Q: What does HISS give for W<sub>Mo</sub> in Cs3 F3 Mo1 O3 (R3, rhombohedral) (1/4 substitution)?
A: The calculated largest energy gap near the Fermi level is 6.406 eV and the calculated ε(lowest unoccupied) − ε(highest occupied) is 6.406 eV.